DFT results

We ran r²SCAN+rVV10 on CuHO5STl (P2_1/m) and found that its shear modulus is 15 GPa and its Young's modulus is 41 GPa.
When the cesium bismuth oxide CsBiO2 (C2/c) is calculated with r²SCAN+rVV10, the volume is 23.4 Å³ per atom.
When the magnesium scandium ruthenium oxide Mg2ScRuO6 (R3) is calculated with DFT-r2SCAN, the largest atomic moment is 1.57 μB, the magnetisation is 0.00 T and the lead of parallel spins over the best other order is -10.9 meV per magnetic atom.
When BaSrZr2O6 (Amm2) (+2.4% biaxial strain in the (100) plane, other dimensions held) is calculated with MACE-MPA-0 (machine-learned potential), the energy relative to the unstrained cell is 16.77 meV/atom and the mean in-plane stress, positive in tension is 6.696 GPa.